Crystal, Space group, Theory, Cell volume V (12 atoms) [Å³], Volume per atom [Å³]
ZnHgCdTe3, No. 44, Stillinger-Weber (force field), 382.8, 31.90